Sc4AlC2Bi (space group P-6m2); DFT-r2SCAN; dNN(Sc–C): 2.26 angstrom; dNN(Sc–Al): 3.11 angstrom; dNN(Sc–Bi): 3.20 angstrom
Cu3Ag2Al8 (space group Cmmm); DFT-r2SCAN; average volume of copper atoms by Bader partitioning: 22.2 Å³; average volume of silver atoms by Bader partitioning: 30.9 Å³; average volume of aluminum atoms by Bader partitioning: 10.1 Å³
ZrOTe (space group P4/nmm), holes; r2SCAN+SOC (remark: The undoped crystal's own electrons and holes change the coefficient by 10 μV/K or more up to 10¹⁸ per cm³ at 600 K and up to 10¹⁹ at 900 K, and the second set's often at heavier doping and lower temperature too. Those values hang on the gap, and on giving electrons and holes the same relaxation time. r2SCAN usually makes a gap too narrow. HSE06 gives these bands a gap of 1.04 eV); Seebeck coefficient α for a doping density of 1e+18/cm³ at 300 K: 423 μV/K; Seebeck coefficient α for a doping density of 1e+19/cm³ at 300 K: 236 μV/K; Seebeck coefficient α for a doping density of 1e+20/cm³ at 300 K: 118 μV/K; Seebeck coefficient α for a doping density of 1e+21/cm³ at 300 K: 52 μV/K
monoclinic β-molybdenum trioxide, electrons; r2SCAN+SOC; Seebeck coefficient α for a doping density of 1e+18/cm³ at 900 K: -734 μV/K; Seebeck coefficient α for a doping density of 1e+19/cm³ at 900 K: -536 μV/K; Seebeck coefficient α for a doping density of 1e+20/cm³ at 900 K: -338 μV/K; Seebeck coefficient α for a doping density of 1e+21/cm³ at 900 K: -144 μV/K
Ti2Ni5Pd (space group I4/mmm); DFT-r2SCAN; near-Fermi-level density of states (DOS, window half-width ≈ 0.4 eV): 0.719 states/eV per atom; ω_max(Γ) of the simulation cell: 293.9 cm^-1; E_mix (ref. TiNi3 and TiPd3, both Pm-3m): 38.25 meV/atom
BaCa2F6 (space group C2/m); DFT-r2SCAN; EFG Vzz (Ba): -10.9 ×10²¹ V/m²; EFG asymmetry parameter η at the Ba site: 0.94; Ba quadrupolar coupling constant CQ (absolute value): 61.9 MHz; highest Ba NQR frequency: 35.2 MHz; EFG Vzz (Ca): -2.08 ×10²¹ V/m²; EFG asymmetry parameter η at the Ca site: 0.51
scheelite SrWO4 (space group I41/a), interstitial H; DD-RSH-CAM; donor level (0/+1) above Ev: 5.12 eV; donor level (0/+1) below Ec: 2.80 eV; acceptor level (-1/0) above Ev: 6.00 eV; acceptor level (-1/0) below Ec: 1.92 eV
Bi2Ti2O7 (space group C2/m), Ti vacancy, in the growth that favours it most; r2SCAN with HSE06 band edges (remark: further charges may be stable); formation energy at the VBM for charge state +3: 2.20 eV; formation energy at the VBM for charge state +2: 2.80 eV; formation energy at the VBM for charge state +1: 3.49 eV; formation energy at the VBM for charge state 0: 4.16 eV; formation energy at the VBM for charge state -1: 5.46 eV; formation energy at the VBM for charge state -2: 6.91 eV
NaSrCu (space group P-3m1); r2SCAN, quasi-harmonic to first order; average linear CTE at 300 K (r2SCAN): 26.0 ppm/K; r2SCAN Grüneisen parameter γ at 300 K: 0.79; isochoric temperature derivative of pressure at 300 K from r2SCAN: 0.91 MPa/K
Cu2ZnSiTeS3 (space group Cm), lithium incorporated on the zinc sublattice (LiZn), in the growth environment that most promotes this defect; r2SCAN with HSE06 band edges; formation energy (EF = Eg/2): -0.20 eV
C16H12FeN6S4 (space group P21/c); r2SCAN+rVV10; d ln M/d ln V: 0.37; bulk modulus B: 13.1 GPa
BaAuF6 (space group P-1); DFT-r2SCAN; highest spin moment in any atom-centred sphere: 0.40 μ_B
RuCu4Al5 (space group C2/m); MACE-MPA-0 (machine-learned potential); mean atomic volume: 14 Å3/atom
Rb3CuZn2Mo4O16 (space group I-42d); DFT-r2SCAN; net magnetization: 0.0 μ_B/atom
C5H8O5 (space group C2); r2SCAN+rVV10; G: 6.1 GPa; E: 16.3 GPa; Poisson coefficient: 0.33; ρ: 1.58 g/cm^3; bulk modulus B: 15.1 GPa; universal anisotropy: 2.9
ZrIr (space group P21/m); DFT-r2SCAN; dNN(Zr–Ir): 2.74 angstrom
CaS(100)/ZrOS(100); r2SCAN+rVV10 with HSE06 band edges; VBO (film − the substrate): -0.00211 eV; CBO (film − the substrate): -0.0888 eV
WO3 (tungsten trioxide) (space group Pbcm), titanium incorporated on the tungsten sublattice (TiW); the study of a defect (r2SCAN, along one configuration coordinate); defect emission linewidth (FWHM) at T = 300 K: 0.71 eV; Huang–Rhys parameter S of the defect center: 20.9
MoRh2Zn (space group P4/mmm), (110) surface plane, 3.9 Å thick film; DFT-r2SCAN; near-Fermi-level density of states (DOS, window half-width ≈ 0.2 eV): 1.153 states/eV per atom
AgCr3O8 (space group C2/m), calculated at 300 K; r2SCAN+U; median vg (heat carriers, lowest-κ direction): 1.3 km/s; median τph (heat carriers, lowest-κ direction): 4.2 ps
BiFeO3(11-20) with a TiAl3(001) overlayer; r2SCAN+rVV10 with HSE06 band edges (remark: this method failed a lab check: a barrier's change between two metals on one substrate); electron Schottky barrier: 0.861 eV; hole Schottky barrier: 2.52 eV
ZrTe2 (space group R-3m); TASK; near-Fermi-level density of states (DOS, window half-width ≈ 0.2 eV): 0.114 states/eV per atom
AgCoS2 (space group R-3m); DFT-r2SCAN; calculated lowest direct bandgap: 1.23 eV
Fe3CoGa (space group Cm); DFT-r2SCAN; elastic stiffness constant C44: 80.9 GPa; elastic stiffness constant C55: 62.9 GPa; elastic stiffness constant C66: 77.1 GPa; elastic stiffness constant C15: -20.8 GPa; elastic stiffness constant C25: 42.1 GPa; elastic stiffness constant C35: -19.6 GPa
SrTeSe2 (space group Cmc21); r2SCAN+rVV10; electron band mass: 0.47 mₑ
Bi2InS4F (space group C2/m); DFT-r2SCAN; calculated lowest direct bandgap: 2.13 eV; calculated SOC-corrected band gap: 1.75 eV
GaVO3 (space group P63/mmc); r2SCAN+U (remark: elastically unstable); ρ: 5.40 g/cm^3
Bi3Fe2GaO9 (space group Cc); r2SCAN+U; ρ: 8.49 g/cm^3; ΔE vs. competing phases: 21 meV/atom
BaBiAlO4 (space group P21/m); DFT-r2SCAN; average volume of barium atoms by Bader partitioning: 25.5 Å³; average volume of bismuth atoms by Bader partitioning: 23.5 Å³; average volume of aluminum atoms by Bader partitioning: 3.5 Å³; average volume of oxygen atoms by Bader partitioning: 17.4 Å³
Ba2MgAsP (space group Cmc21); DFT-r2SCAN; r²SCAN energy gap without spin-orbit interaction: 1.12 eV
G-phase Zr6Co7Al16; DFT-r2SCAN; EFG Vzz (Zr): 7.75 ×10²¹ V/m²; EFG asymmetry parameter η at the Zr site: 0.00; Zr quadrupolar coupling constant CQ (absolute value): 33.0 MHz; highest Zr NQR frequency: 9.89 MHz
Li2SrMg2 (space group R-3m), (01-15) surface; DFT-r2SCAN; WF: 3.0 eV